Simulation summary

We ran DFT-PBE on Ba₂AuBi (Fm3̄m, #225) and found that its total spin moment is 0.00 μB/formula unit.
When Sc₄Os₃Pb (Im3̄m, #229) is calculated with DFT-PBEsol, the total spin moment is 0.00 μB/formula unit.
When Bi₂O₂(SO₄) (C2/c, #15) is calculated with DFT (LDA), the total spin moment is 0.00 μB/formula unit.
When K₃La₂AsS₂ (R3̄m, #166) is calculated with DFT-r2SCAN, the total spin moment is 0.00 μB/formula unit.
We ran DFT-r2SCAN on CaLu₂O₄ (Cmcm, #63) and found that its total spin moment is 0.00 μB/formula unit.
We ran DFT-r2SCAN on Si₃P₂H₆ (I2₁3, #199) and found that its total spin moment is 0.00 μB/formula unit.
We ran DFT-r2SCAN on CoRh₂ (P6̄m2, #187) and found that its total spin moment is 0.00 μB/formula unit.
When SbOCl (R3̄, #148) is calculated with r²SCAN+rVV10, the total spin moment is 0.00 μB/formula unit.
When BaCrSb3 (Cmcm) is calculated with DFT-PBE, the total spin moment is 0.00 μB/formula unit.
We ran r²SCAN+U on BaLaTaVO₆ (Pc, #7) and found that its total spin moment is 0.00 μB/formula unit.
When TiO₂ (I4/m, #87) is calculated with DFT-PBEsol, the total spin moment is 0.00 μB/formula unit.
We ran DFT-r2SCAN on PdNiF₆ (R3̄, #148) and found that its total spin moment is 2.0 μB/formula unit.